| Crystal | Symmetry | System | Functional | Cleavage energy [meV/Å²] | Tensile surface stress averaged over directions [N/m] |
|---|---|---|---|---|---|
| β-GaS | P63/mmc | (0001) surface, ending in S over Ga | r2SCAN+rVV10 | 16.3 | 0.0 |